DFT results

crystal; space group; functional; density [g/cm³]; energy above competing phases [meV/atom]; cohesive energy [eV/atom]; states at Fermi level [per eV per atom]; expt.
U₂O₅; P6₃/mmc, #194; r2SCAN; 11.02; 108; 7.01; 0.34; U2O5 (monoclinic): density = 10.5 g/cm³